According to r2SCAN+rVV10, a neutral antimony vacancy in AgSbTe (Pnma) (Sb-rich) has an E_form of 1.17 eV. At the r²SCAN level, Ba2ZnF6 (Cmce) shows a highest LO frequency of the IR-active modes of 506 cm⁻¹. At the r²SCAN level, a neutral C interstitial in Ti6CO2 (Pnnm) (36-atom cell) (remark: doubtful: a label or description may not fit the structure that was computed) shows an electronic density of states near the Fermi level (within about 0.4 eV) of 0.616 states/eV per atom. At the HSE level, a C12H12CdN12(001) slab (P-1) (terminated by N over C (out of CH) and C, from the bulk band edges) shows an E_vac − E_VBM of 8.07 eV. At the r2SCAN+rVV10 level, UO2Br (Cmcm) shows a hull distance of 0.0 meV/atom, a cohesive energy of the solid of 6.24 eV/atom, a mass density of 7.00 g/cc and a ΔE_f with SOC of -2.981 eV/atom. At the r²SCAN level, Y2RuRhGe2 (Pmc21) shows a R(450 nm) of 45 %, a R(550 nm) of 47 %, a R(633 nm) of 45 % and a R(650 nm) of 45 %. According to r2SCAN+U, with HSE06's ε∞, AlCrO2(OH)2 (Pm) has a highest zone-centre vibrational frequency including the LO shift of 2811 cm⁻¹. According to r2SCAN+rVV10, a neutral tellurium vacancy in rock-salt lead monotelluride (Fm-3m) (Te-rich) has an E_form of 2.41 eV. At the r²SCAN level, SrCrTeO6 (P-31c) shows an absolute value of the nuclear quadrupole coupling constant of chromium of 29.4 MHz, a highest nuclear quadrupole resonance frequency of chromium of 14.7 MHz, an electric field gradient V_zz at Te of 10.9 ×10²¹ V/m², an asymmetry parameter of the electric field gradient at Te of 0.12, an electric field gradient V_zz at O of 9.73 ×10²¹ V/m² and an asymmetry parameter of the electric field gradient at O of 0.66. At the r2SCAN with HSE06 band edges level, a cobalt self-interstitial in CoBO3 (R-3c) (in equilibrium with the phases into which the crystal would decompose) (remark: further charges may be stable) shows a formation energy at the VBM for charge state +3 of 1.82 eV, a formation energy at the VBM for charge state +2 of 2.37 eV, a formation energy at the VBM for charge state +1 of 4.15 eV, a formation energy at the VBM for charge state 0 of 6.01 eV and a formation energy at the VBM for charge state -1 of 9.44 eV. According to BEEF-vdW, ScGa2 (P6/mmm) has a wavenumber of the lowest-lying optical phonon at the Brillouin zone centre (negative if imaginary) of 40.32 cm⁻¹. According to r²SCAN, Mg2FeRh4Sn (P4/mmm) has an unscreened Drude plasma frequency ħω_p of 4.09 eV, a smallest eigenvalue of the unscreened plasma frequency tensor of 4.00 eV, a ħω of the lowest plasmon of 16.77 eV, a solar absorptance of an opaque sample of 44 %, a daylight transmittance of a 10 nm film of 20 % and a hyperbolic window width of 0.00 eV. At the r2SCAN+rVV10 level, AgPd2Te4 (P2/m) shows an Ag 4d orbital occupancy per atom of 9.8, a centre of gravity of the occupied Ag 4d states with respect to the Fermi energy of -4.55 eV, a Pd 4d orbital occupancy per atom of 9.2, a centre of gravity of the occupied Pd 4d states with respect to the Fermi energy of -3.49 eV, a Te 5s orbital occupancy per atom of 1.9 and a centre of gravity of the occupied Te 5s states with respect to the Fermi energy of -11.72 eV. According to r²SCAN, BaAlSi (P-6m2) has an absolute value of the nuclear quadrupole coupling constant of aluminum of 1.70 MHz, a highest nuclear quadrupole resonance frequency of aluminum of 0.511 MHz, an electric field gradient V_zz at Si of 0.05 ×10²¹ V/m² and an asymmetry parameter of the electric field gradient at Si of 0.00. At the HSE12s level, NbCoSi2 (P4/nmm) shows a wavenumber of the lowest-lying optical phonon at the Brillouin zone centre (negative if imaginary) of 151.0 cm⁻¹. According to r²SCAN, Ag4SbSe5 (I4/m) has a mean net atomic charge of Ag from Bader analysis of 0.42 e, a mean net atomic charge of Sb from Bader analysis of 1.08 e and a mean net atomic charge of Se from Bader analysis of -0.55 e. At the r2SCAN+U level, Ag4CuF6 (P4/mnc) shows an average volume of silver atoms by Bader partitioning of 17.4 Å3, an average volume of copper atoms by Bader partitioning of 8.1 Å3 and an average volume of fluorine atoms by Bader partitioning of 12.2 Å3. At the r²SCAN level, C12H12BIN8Pb (P-1) shows a r²SCAN energy gap without spin-orbit interaction of 3.87 eV. According to r2SCAN+U+rVV10 shifted to the HSE06 gap, CsCoScCl6 (C2) has a refractive index extrapolated to infinite wavelength of 1.70, an ε_inf of 2.88, a 589 nm refractive index of 1.73, a long-wavelength birefringence of 0.012, a birefringence (λ = 589 nm) of 0.015 and an Abbe number (ν_d) of 33. At the r2SCAN+SOC level, conduction-band electrons in Na2Zn2Si2O7 (Ama2) shows a maximum S²σ/τ at 300 K of 2.8 ×10¹⁰ W/(m K² s), a maximum S²σ/τ at 600 K of 7.9 ×10¹⁰ W/(m K² s) and a maximum S²σ/τ at 900 K of 14 ×10¹⁰ W/(m K² s). According to r²SCAN, Sr2CuO2Br (R-3m) has an effective mass of electrons of 1.00 m0. According to r²SCAN, the 121Sb Mössbauer spectrum of Hf2Ru3Sb2 (R3m) has a site-averaged isomer shift δ_IS (rel. to InSb) of 3.10 mm/s. At the r2SCAN+rVV10 with HSE06 band edges level, the I-42d SiO2 (100)/R-3 MgTiO3 (10-14) heterojunction, coincidence cell 2 shows a VBO (film relative to the substrate) of -1.16 eV and a CBO (film relative to the substrate) of 1.41 eV. According to HSE, a CoPt5Ni4(110) slab (P4/mmm) (3.8 Å film) has an electronic density of states near the Fermi level (within about 0.2 eV) of 0.358 states/eV per atom, a spin polarization ratio near the Fermi energy of -22.37 % and a largest atomic spin magnetic moment of 2.480 μB.